## ZrO2 (Pca21)
r2SCAN results
unit cell volume: 136.9 Å³
number of atoms in the cell: 12
volume per atom: 11.41 Å³

## In4PAs3 (R-3m)
MACE-MPA-0 (machine-learned potential) results
unit cell volume (hexagonal axes, 24 atoms): 547.8 Å³